First-principles data

| Crystal | Space group | Theory | Remark | Result |
|---|---|---|---|---|
| cubic Sc₅AgS₈ | F4̄3m, #216 | DFT-r2SCAN | - | energy above hull 31 meV/atom; cohesive energy 5.28 eV/atom; density 3.17 g/cm³ |
| rhombohedral PuHo₃Cs₃S₈ | R3̄m, #166 | r2SCAN+rVV10 | 4f levels left out | energy above hull 7 meV/atom; density 5.15 g/cm³; net moment without 4f moments 4 μB per formula unit |